Computed values

DFT-PBEsol gives a neutral missing Au atom (VAu) in LaAu2Zn2 (space group #139) (25-atom simulation cell, with respect to the elemental phases) a defect formation energy of 1.6 eV.